With r2SCAN+rVV10, we obtain for Ag4Sr3Ba3Te14 (P-3) a cell volume V of 1601 Å³ and a number of formula units Z of 2.